Computed values

Within TASK, triclinic C₃H₆N₈O₆ (P1̄) (under 2 GPa) (remark: doubtful) is found to have a conduction-band effective mass of 9.14 mₑ.

Within r2SCAN+rVV10, triclinic C₆H₃CsN₂O₆ (P1̄) is found to have an elastic constant C44 of 17.0 GPa, an elastic constant C55 of 13.9 GPa, an elastic constant C66 of 7.2 GPa, an elastic constant C14 of 5.5 GPa, an elastic constant C15 of -3.3 GPa and an elastic constant C16 of 0.4 GPa.

Within SOGGA, a neutral missing Co atom (next to 8 Co, 2 Nb, 1 Ta and 1 W) in trigonal TaNbW₂Co₁₂ (P3m1) (48 atoms per supercell, pure elements as reference) (remark: doubtful: it includes the strain energy of another functional's geometry) is found to have an E_form of 2.4 eV.

MnFe6P4 (P-6m2) was studied in r2SCAN meta-GGA, where its Mn 3d orbital occupancy per atom equals 5.6, its occupied Mn 3d band center relative to the Fermi level equals -3.45 eV, its Fe 3d orbital occupancy per atom equals 6.9, its occupied Fe 3d band center relative to the Fermi level equals -2.75 eV, its P 3p orbital occupancy per atom equals 3.8 and its occupied P 3p band center relative to the Fermi level equals -5.71 eV.